| Compound | Method | Cell volume (Z = 4) [Å³] |
|---|---|---|
| HP3-SiS2 | r²SCAN+D3(BJ) | 258.4 |